First-principles data

crystal & symmetry & system & theory & remark & result & expt. \\
\hline
In(SeO3)(OH) & P-1 & - & r2SCAN & - & elastic stiffness C44 17.4 GPa; elastic stiffness C55 24.8 GPa; elastic stiffness C66 28.3 GPa; elastic stiffness C14 -3.1 GPa; elastic stiffness C15 -3.7 GPa; elastic stiffness C16 1.4 GPa & - \\
orthorhombic Al$_2$PbS$_4$ & Cccm & - & r2SCAN & - & enthalpy of formation -1.12 eV/atom & - \\
SiTe2 & P21/c & - & r2SCAN with spin–orbit coupling & - & spin splitting ΔE$_{VB}$ 0.00 meV; spin-splitting parameter α of the valence band 0.00 eV Å; conduction-band spin splitting 0.00 meV; spin-splitting coefficient α$_{CB}$ 0.00 eV Å & - \\
Cs2Ag2UTe4 & C2/m & - & r2SCAN+rVV10 & - & hull distance 8 meV atom⁻¹; E$_{coh}$ 3.59 eV/atom; calculated density 6.52 g/cc; formation enthalpy with spin-orbit coupling -0.923 eV/atom & - \\
K2(O2)Cl & I4/mmm & - & r2SCAN & - & hull distance 43 meV atom⁻¹; E$_{coh}$ 3.15 eV/atom; calculated density 2.37 g/cc & - \\
monoclinic Co$_3$Tl$_2$F$_8$ & C2/m & - & HSE06 & - & theoretical minimum direct energy gap 4.38 eV; theoretical band gap with SOC 4.07 eV & - \\
orthorhombic AlAuZr & Pnma & - & MS-B86bl & - & electronic density of states near the Fermi level (within about 0.4 eV) 0.666 states/eV per atom & - \\
rhombohedral GaBAs$_2$ & R3m & pressure: 7.5 GPa & HSE06 & without LO-TO splitting & maximum zone-center phonon frequency (no LO-TO splitting) 700 1/cm & - \\
triclinic TaAsO$_4$ & P$\bar{1}$ & - & r2SCAN & - & electron effective mass along a direction 9° from [11$\bar{1}$] 1.4 m_e; electron effective mass along a direction 14° from [1$\bar{1}$$\bar{1}$] 1.7 m_e; electron effective mass along a direction 23° from [111] 2.9 m_e & - \\
monoclinic Na$_2$Ge$_3$P$_3$ & C2/m & Va$_{\mathrm{Na}}$ defect, 4i site at (0.17, 0, 0.36) & r2SCAN with HSE06 band edges & further charges may be stable & unpaired-spin count for q = 0 1; unpaired-spin count for q = -1 0.00 & - \\
cubic Zn$_4$RhY & F$\bar{4}$3m & - & r2SCAN & - & electron DOS effective mass 1.6 m_e; N$_C$ (300 K) 4.9e+19 cm^-3; energy separation to the next conduction band 0.72 eV; hole effective mass m$_p$* 0.16 m_e; hole DOS effective mass 0.56 m_e; valence-band effective DOS at 300 K 1.1e+19 cm^-3 & - \\
cubic ordered Ga$_{0.75}$Al$_{0.25}$P & P$\bar{4}$3m & holes & PBEsol on HSE06 bands with spin–orbit coupling & - & drift mobility at 300 K 200 cm²/(V s); 300 K thermoelectric weighted mobility (μ$_W$) 210 cm²/(V s); diffusion coefficient D at 300 K 5.2 cm²/s; momentum relaxation time at 300 K 62 fs; acoustic-mode share of the electrical resistance to the nearest 5 per cent 30; transport effective mass at 300 K 0.55 m_e & - \\
ε-indium(II) selenide & P$\bar{6}$m2 & - & PBEsol+D3 & doubtful: it includes the strain energy of another functional's geometry & relative energy E$_{rel}$ (reference: R3m structure) 0.94 meV atom⁻¹ & - \\
monoclinic Co$_3$Dy$_2$Si$_5$ & C2/c & - & r2SCAN & - & elastic stiffness C44 102 GPa; elastic stiffness C55 88.6 GPa; elastic stiffness C66 115 GPa; elastic stiffness C15 7.4 GPa; elastic stiffness C25 1.5 GPa; elastic stiffness C35 4.1 GPa & - \\
rhombohedral Th$_4$C$_3$ & R$\bar{3}$m & non-spin-polarized & r2SCAN+D4 & - & enthalpy of formation -0.39 eV/atom & ThC0.75 (alloy, Fm-3m): formation enthalpy = -16.6 kcal/mol (298 K, oxygen bomb calorimetry) \\
rhombohedral alite (C3S) & - & - & r2SCAN & - & largest electronic linear electro-optic coefficient r^el 0.24 pm/V & - \\
orthorhombic selenium(IV) oxide & Ama2 & - & a fit to the RPA's screening (on r2SCAN's bands) & - & inverse screening length 1.33 Å⁻¹ & - \\
ekanite (ThCa$_2$Si$_8$O$_{20}$) & - & Th$_{\mathrm{Ca}}$ defect & r2SCAN with HSE06 band edges & further charges may be stable & transition level ε(2+/+) measured from the VBM 5.37 eV; transition level ε(2+/+) measured down from the CBM 1.42 eV; transition level ε(+/0) measured from the VBM 6.36 eV; transition level ε(+/0) measured down from the CBM 0.43 eV & - \\
Ti2GaN & P63/mmc & - & r2SCAN & - & √⟨u²⟩ per Cartesian component for Ti at 0 K 0.037 angstrom; √⟨u²⟩ per Cartesian component for Ga at 0 K 0.043 angstrom; √⟨u²⟩ per Cartesian component for N at 0 K 0.049 angstrom & - \\
orthorhombic SnLa & Cmcm & - & r2SCAN & - & max. phonon frequency 143 1/cm; DOS-weighted average phonon frequency ω$_{av}$ 99 1/cm; Debye temperature from the first moment of the phonon density of states 189 K; largest phonon DOS gap 0 1/cm; energy of zero-point lattice vibrations 18.4 meV atom⁻¹; c$_v$ at 298 K 0.190 J g⁻¹ K⁻¹ & - \\
rhombohedral AcCsS$_2$ & R3m & Ac$_{\mathrm{Cs}}^{0}$ defect, simulation box of 28 atoms & PBEsol & doubtful: the moment doesn't fit the electron count, so bands are partly filled on this k-mesh & theoretical largest E$_g$ near the Fermi energy 2.358 eV; theoretical gap between the highest occupied and lowest unoccupied levels 0.000 eV & - \\
monoclinic NiNbZr & P2$_1$/m & - & r2SCAN & - & enthalpy of formation -0.22 eV/atom & - \\
orthorhombic ZnCa$_2$SrO$_4$ & Cmcm & - & r2SCAN & - & hull distance 38 meV atom⁻¹; E$_{coh}$ 5.08 eV/atom; calculated density 4.38 g/cc & - \\
Ag2HgSiSe2S2 & C2 & - & r2SCAN & - & maximum longitudinal piezoelectric stress coefficient 0.51 C/m2; maximum longitudinal piezoelectric strain constant 18.6 pC/N; maximum shear piezoelectric coefficient d 37.3 pC/N; effective g$_{33}$ along the optimum direction 125 mV m/N; maximum piezoelectric coupling k² for the thickness mode 2.9 %; largest thickness-shear coupling k² 16.0 % & - \\
hexagonal Hf$_3$AlN$_2$ & P6$_3$/mmc & - & r2SCAN & - & real part of the dielectric constant at a wavelength of 633 nm -1.2; imaginary dielectric function ε$_2$(633 nm) 37 & - \\
trigonal Ga$_3$Pb$_3$Ge$_2$SbO$_{14}$ & P321 & - & HSE06 & - & theoretical minimum direct energy gap 4.07 eV; theoretical band gap with SOC 3.63 eV; theoretical lowest direct energy gap with spin–orbit effects 3.83 eV & - \\
monoclinic SrBaGeS$_4$ & P2$_1$/m & Va$_{\mathrm{Ge}}$ defect & r2SCAN+rVV10 with HSE06 band edges & By its imaginary polar vibration the perfect crystal would distort at 0 K, and these numbers are for the undistorted form & transition level ε(2+/0) measured from the VBM 1.28 eV; transition level ε(2+/0) measured down from the CBM 2.26 eV; transition level ε(0/2-) measured from the VBM 1.62 eV; transition level ε(0/2-) measured down from the CBM 1.92 eV; transition level ε(2-/4-) measured from the VBM 2.32 eV; transition level ε(2-/4-) measured down from the CBM 1.22 eV & - \\
MgAu7 & Fm-3m & - & r2SCAN & - & volume per atom 17.4 Å3/atom & - \\
hexagonal Al$_3$IrMg$_3$Ge$_2$ & P$\bar{6}$2m & - & r2SCAN & - & bulk modulus K 88 GPa & - \\
cubic AlSrF$_6$ & Fm$\bar{3}$m & - & r2SCAN & - & 3p-projected electron count per Al site in the occupied bands 0.4; centroid of the occupied Al 3p PDOS (E$_F$ = 0) -2.72 eV; 2p-projected electron count per F site in the occupied bands 5.6; centroid of the occupied F 2p PDOS (E$_F$ = 0) -1.51 eV & - \\
full-Heusler AlFeCo$_2$ & - & -2% isotropic strain within the (001) plane & PBEsol+SOC & - & theoretical energy gap 0.00 eV & - \\
chalcopyrite CuInS2 & I-42d & -3% biaxial strain in the (100) plane & PBEsol & - & min. optical phonon freq. at Γ (imag. as negative) 66.07 1/cm & - \\